monoclinic Y6PtTe3S2 [C2/m] by r2SCAN+rVV10 → second-order elastic constant C11 123 GPa, second-order elastic constant C12 34.8 GPa, second-order elastic constant C13 44.9 GPa, second-order elastic constant C22 121 GPa, second-order elastic constant C23 44.5 GPa, second-order elastic constant C33 107 GPa
hexagonal Ti5NbGa3 [P63/mcm] by r²SCAN → second-order elastic constant C11 251 GPa, second-order elastic constant C12 102 GPa, second-order elastic constant C13 58.1 GPa, second-order elastic constant C33 251 GPa, second-order elastic constant C44 70.9 GPa
monoclinic TiRhAu4 [Cm] by r²SCAN → second-order elastic constant C11 205 GPa, second-order elastic constant C12 120 GPa, second-order elastic constant C13 122 GPa, second-order elastic constant C22 218 GPa, second-order elastic constant C23 100 GPa, second-order elastic constant C33 212 GPa
hexagonal Zr6MnSi2 [P-62m] by r²SCAN → second-order elastic constant C11 191 GPa, second-order elastic constant C12 73.1 GPa, second-order elastic constant C13 86.8 GPa, second-order elastic constant C33 132 GPa, second-order elastic constant C44 71.9 GPa
monoclinic NaTlFe2Br8 [C2/m] by r2SCAN+U+rVV10 → second-order elastic constant C11 17.6 GPa, second-order elastic constant C12 5.9 GPa, second-order elastic constant C13 9.1 GPa, second-order elastic constant C22 25.1 GPa, second-order elastic constant C23 12.7 GPa, second-order elastic constant C33 17.2 GPa
triclinic C10H13BiCl2O2 [P-1] by r2SCAN+rVV10 → second-order elastic constant C24 -0.2 GPa, second-order elastic constant C25 -2.7 GPa, second-order elastic constant C26 -0.2 GPa, second-order elastic constant C34 0.2 GPa, second-order elastic constant C35 -2.5 GPa, second-order elastic constant C36 -0.2 GPa
Ba3CaIrO6 [R-3c] by r²SCAN → second-order elastic constant C11 161 GPa, second-order elastic constant C12 79.3 GPa, second-order elastic constant C13 63.6 GPa, second-order elastic constant C33 204 GPa, second-order elastic constant C44 49.9 GPa, second-order elastic constant C14 2.5 GPa
orthorhombic Y3Os4Si12 [Cmce] by r²SCAN → second-order elastic constant C11 334 GPa, second-order elastic constant C12 96.6 GPa, second-order elastic constant C13 95.9 GPa, second-order elastic constant C22 330 GPa, second-order elastic constant C23 72.3 GPa, second-order elastic constant C33 330 GPa
monoclinic GaIrSe3 [P21/m] by r2SCAN+rVV10 → second-order elastic constant C44 7.9 GPa, second-order elastic constant C55 14.7 GPa, second-order elastic constant C66 36.3 GPa, second-order elastic constant C15 -0.8 GPa, second-order elastic constant C25 -1.6 GPa, second-order elastic constant C35 7.6 GPa
LiEu2(CN2)Br3 [Fd-3m] by r²SCAN → second-order elastic constant C11 73.2 GPa, second-order elastic constant C12 26.8 GPa, second-order elastic constant C44 12.6 GPa
monoclinic La2N2Se [C2/c] by r²SCAN → second-order elastic constant C11 152 GPa, second-order elastic constant C12 58.9 GPa, second-order elastic constant C13 57.5 GPa, second-order elastic constant C22 133 GPa, second-order elastic constant C23 43.0 GPa, second-order elastic constant C33 161 GPa
tetragonal PdPtAgGa [P4mm] by r²SCAN → second-order elastic constant C11 234 GPa, second-order elastic constant C12 118 GPa, second-order elastic constant C13 135 GPa, second-order elastic constant C33 198 GPa, second-order elastic constant C44 64.9 GPa, second-order elastic constant C66 43.2 GPa